First-principles data

Bi2 K2 Pb1 (space group C2/m, no. 12) / hybrid DFT (HSE06) / computed smallest valence-to-conduction band separation at the same k-point 0.33 eV